Computed values

r2SCAN meta-GGA gives tetragonal ordered Sr₀.₂Ca₀.₈Mg [P4/mmm] a bare plasma frequency ω_pl of 5.09 eV, an RMS Fermi velocity of 6.36 ×10⁵ m/s, a ρ_0λ product of 12.9 ×10⁻¹⁶ Ω m², a lowest Drude plasma frequency of 4.89 eV, a maximum plasma frequency of 5.18 eV and a best-axis ρλ of 12.5 ×10⁻¹⁶ Ω m².

r2SCAN+U predicts that monoclinic W₂O₅ [C2/c] has an energy lowering from the most stable collinear to a spiral spin structure of 0.0 meV per magnetic atom, a spin-spiral rotation angle per unit length of 0 ° per nm, a spin-spiral turn angle between the closest neighbors that turn, measured from collinear alignment of 0.00 deg and a fraction of the spin-twist energy cost canceled by competing exchange interactions of 0.00 %.

r2SCAN meta-GGA gives vysotskite (PdS) [P42/m] an occupation n_4d per Pd atom of 8.9, a DOS-weighted average of E − E_VBM over occupied Pd 4d states of -2.45 eV, an occupation n_3p per S atom of 4.4 and a DOS-weighted average of E − E_VBM over occupied S 3p states of -3.65 eV.

MACE-MPA-0 (machine-learned potential) predicts that trigonal BaNbP₂O₈ [P3̄m1] has a V/N of 15 Å3/atom.

r2SCAN+rVV10 predicts that monoclinic Rb₆Au₂I₃Cl [C2/m] has an electric field gradient (EFG) V_zz at chlorine nuclei of -0.44 ×10²¹ V/m², a Cl-site field-gradient asymmetry parameter of 0.12, an absolute value of the nuclear quadrupole coupling constant of chlorine of 0.875 MHz and a max. NQR freq. (Cl) of 0.438 MHz.

DFT-LDA predicts that monoclinic AgAsCO [P2₁/m] (remark: without LO-TO splitting) has a highest-frequency Γ mode without LO–TO splitting of 1940 cm^-1.

r2SCAN meta-GGA predicts that hexagonal MgGaAl [P6̄m2] has an abs. cross section per particle volume (small sphere in water, 400–700 nm) of 7.5 μm²/μm³ and an abs. cross section per particle volume (small sphere in water, 700–1350 nm) of 1.6 μm²/μm³.

HSE06 hybrid DFT predicts that cobalt at the magnesium position (Co_Mg) in spinel MgIn₂S₄ has an E(0/1−) - E_VBM of 2.73 eV and an E_CBM - E(0/1−) of 0.02 eV.

HSE06 hybrid DFT gives the (102) surface of AgCu3In4Te8 [P1] (ending in Te over Cu2In2Te2, from the bulk band edges) a conduction band minimum below the vacuum level of 4.2 eV.

DFT (PBEsol) gives antimony at the tellurium position (Sb_Te) (site 5 of 6) in trigonal MgZn₅Te₆ [P3m1] (1 in 18) (remark: doubtful) a net spin magnetization integrated over the cell of 0.331 μB and a maximum atom-resolved spin moment of 0.047 μB.

r2SCAN meta-GGA predicts that hexagonal LaAuSi [P6₃/mmc] has a density of states at the Fermi level with spin-orbit coupling of 0.38 per eV per atom.

r2SCAN + spin-orbit coupling gives cubic ordered Mg₀.₂₅Cd₀.₇₅Te [P4̄3m] an equilibrium electron-hole pair density of the undoped crystal at 900 K of 3.5e+15 cm⁻³.

r2SCAN meta-GGA gives VCrSn [P4/nmm] a heat of formation of 0.0 eV atom⁻¹.

r2SCAN meta-GGA gives tetragonal UMnAsN [P4/nmm] a density of states at the Fermi level of 0.46 per eV per atom.

r2SCAN+rVV10 gives rhombohedral PdSe₂ [R3̄m] a density of states at the Fermi level of 0.21 per eV per atom.

r2SCAN+rVV10 predicts that Cu₂SiSe₃(010) covered by NaCl(100), lattice match 2 has a work per unit area to separate the interface into two free surfaces of 0.264 J/m^2, a d_min (film–substrate) of 2.20 Å and an interface dipole (ID) of -0.853 eV.

r2SCAN+rVV10 gives P3221 SiO2(10-10) on 4H SiC(11-20) a d_min (film–substrate) of 1.65 Å.

r2SCAN meta-GGA gives CaMg5Cu2 [Immm] a V/N of 22 Å3/atom.

PET-OMat-S (machine-learned potential) gives rhombohedral MgCd₃S₂Se₂ [R3m] (+1% biaxial strain in the (0001) plane) a lowest zone-center optical phonon frequency (negative if imaginary) of 29.15 cm^-1.

r2SCAN+rVV10 gives orthorhombic La₂BiCuSe₅ [Cmc2₁] a V/N of 25 Å3/atom.

r2SCAN meta-GGA gives monoclinic HfZrTiPd₄As₄ [Pm] a shear modulus of 56.2 GPa, a Young's modulus of 148 GPa, a Poisson's ratio of 0.32, a ρ_calc of 8.97 g/cm^3, a modulus of hydrostatic compression of 136 GPa and an elastic anisotropy index Aᵁ of 0.23.

DFT (PBEsol) predicts that tetragonal InSn₅GaBi [P4/mmm] has a heat of formation of 0.0 eV atom⁻¹.

DFT (PBEsol) gives orthorhombic CoPdInSb [Pmn2₁] a heat of formation of -0.2 eV atom⁻¹.

HSE06 hybrid DFT gives rhombohedral Be₂(BO₃)Cl [R3̄c] a calculated minimum direct band gap of 7.40 eV and a calculated SOC-corrected band gap of 7.36 eV.